Calculated properties

At the DFT-PBEsol level, Al6As5Sb (P-4m2) (P = 2 GPa) (remark: without LO-TO splitting) shows a top zone-centre optical mode of 386 cm⁻¹.